Within optB88-vdW, Hg3 Se4 Te2 Zn3 (Cm) is found to have a formation energy of -0.38 eV/atom. X2-Sc2SiO5 (C2/c) was studied in r2SCAN, where its mean linear thermal expansion at 300 K in the full quasi-harmonic approximation by r2SCAN equals 5.2 10⁻⁶/K, its share of the positive part of the expansion at 300 K that modes with a negative Grüneisen parameter cancel, by r2SCAN equals 13 %, its lowest thermal expansion in any direction at 300 K by r2SCAN equals 1.4 10⁻⁶/K and its highest thermal expansion in any direction at 300 K by r2SCAN equals 7.9 10⁻⁶/K. Experimentally, Sc2SiO5 (C2/c) has a linear thermal expansion coefficient of 6.65 10⁻⁶/K (ceramic, 298 to 1723 K). F6 Mn1 Zn1 (R-3) (at T = 600 K) was studied in r2SCAN+U, where its lattice thermal conductivity (a) equals 2.5 W/(m K), its lattice thermal conductivity (b) equals 2.5 W/(m K) and its lattice thermal conductivity (c) equals 3.3 W/(m K). Ga1 Pt5 Ti1 (P4/mmm) was studied in PBEsol with spin–orbit coupling, where its plasma energy equals 3.6 eV, its root mean square Fermi speed equals 0.45 ×10⁶ m/s, its coupling weighted logarithmic mean phonon energy equals 13 meV, its coupling weighted root mean square phonon energy equals 16 meV, its lambda times mean square phonon energy equals 46 meV² and its phonon energy below which half of lambda lies equals 13 meV. Within r2SCAN, La2Au2Ge3 (Cmcm) is found to have a resistivity times mean free path along worst axis of 61.0 ×10⁻¹⁶ Ω m². Within PBEsol, N2 Ti1 Zr1 (P-3m1) is found to have a density of states within about 0.2 eV of the Fermi level of 0.335 states/eV per atom. CsGaSe₂-mC64 (C2/c) was studied in r2SCAN+rVV10, where its mean Bader charge (Cs) equals 0.80 e, its mean Bader charge (Ga) equals 1.08 e and its mean Bader charge (Se) equals -0.94 e. Within r2SCAN, Li1 N3 Si2 (Cmc2₁) (at T = 300 K) is found to have a frequency below which heat is carried (50%) of 148 cm-1 and a frequency below which heat is carried (90%) of 288 cm-1. BaY4Si3O13 (P63) was studied in r2SCAN shifted to the HSE06 gap, where its refractive index at long wavelengths equals 1.81, its electronic permittivity equals 3.28, its refractive index at 589 nm equals 1.83, its birefringence at long wavelengths equals 0.020, its birefringence at 589 nm equals 0.021 and its Abbe number equals 57. Within r2SCAN, LiNbO3-type MgSnO₃ (11-20) is found to have a surface energy of 1.78 J/m2. MgHgZn2S4 (I-42m) was studied in HSE06, where its theoretical band gap equals 2.66 eV. Within r2SCAN, Ir1 Mg1 Pt1 Ti1 (F-43m) is found to have a plasma frequency of 5.05 eV, a rms Fermi velocity of 4.88 ×10⁵ m/s and a resistivity times mean free path of 9.64 ×10⁻¹⁶ Ω m². Ce3 Li3 Mn1 Se8 (R-3m) was studied in r2SCAN, where its mean Bader basin volume (Li) equals 4.0 Å³, its mean Bader basin volume (Ce) equals 20.4 Å³, its mean Bader basin volume (Mn) equals 12.0 Å³ and its mean Bader basin volume (Se) equals 36.3 Å³. Cs1 Sb1 Tl1 (P-1) was studied in HSE06, where its theoretical band gap equals 0.15 eV. Cr1 S4 Tl2 U1 (P2/m) was studied in r2SCAN, where its sizes of spin moments (with spin-orbit coupling, Cr) equals 3.28 μB, its sizes of spin moments (with spin-orbit coupling, U) equals 1.93 μB and its net spin moment (with spin-orbit coupling) equals 5.85 μB per formula unit. C₁₈H₁₇BrN₂O₂ (P2₁) was studied in r2SCAN+rVV10, where its energy above hull equals 209 meV/atom, its cohesive energy equals 5.01 eV/atom and its density equals 1.66 g/cm³. Within r2SCAN, As1 N2 U2 (P-3m1) is found to have a colour CIELAB (L*) of 72, a colour CIELAB (a*) of 1, a colour CIELAB (b*) of 3 and a colour CIELAB (C*) of 3. Within r2SCAN, Mg1 Ti1 Zr2 (P4/mmm) is found to have a field gradient Vzz (Mg) of -1.65 ×10²¹ V/m², a field gradient's asymmetry (Mg) of 0.00, a quadrupole coupling size (Mg) of 7.92 MHz, a highest NQR line (Mg) of 2.38 MHz, a field gradient Vzz (Zr) of -3.88 ×10²¹ V/m² and a field gradient's asymmetry (Zr) of 0.00. Within r2SCAN, Ca1 Mg2 N2 (P-3m1) is found to have a mean on site force constant (Ca) of 122 N/m, a mean on site force constant (Mg) of 185 N/m and a mean on site force constant (N) of 165 N/m. the orthorhombic KAuO₂ (010)/cubic BaSnO₃ (100) interface was studied in r2SCAN+rVV10, where its work of separation equals 0.632 J/m², its shortest distance across equals 2.81 Å and its interface dipole equals -1.81 eV. Within HSE03+SOC, Ag2 Pd5 S1 (I4mm) is found to have a density of states within about 0.2 eV of the Fermi level of 0.256 states/eV per atom. Within rVV10, CdI2-type SnSe₂ ([11-20], [1-100] shear strain component = +4.5%) is found to have a lowest optical phonon at the zone centre (negative if imaginary) of 115.9 cm⁻¹. Within r2SCAN, B2 Cu1 Rh3 (C2/m) is found to have a nearest neighbours (B–B) of 1.99 Å, a nearest neighbours (Rh–B) of 2.06 Å and a nearest neighbours (Cu–B) of 2.35 Å. O2 S1 (P2₁) was studied in HSE06+D3, where its lattice constant b equals 4.446 Å, its lattice constant c equals 6.533 Å, its density equals 1.812 g/cm³, its mean distance to the nearest neighbour equals 1.423 Å, its β of the conventional cell equals 101.5 ° and its shortest distance from O to its first shell of neighbours equals 1.423 Å. Measurements on O2 S1 (phase not stated) find a density of 1.928 g/cm³ (82 K).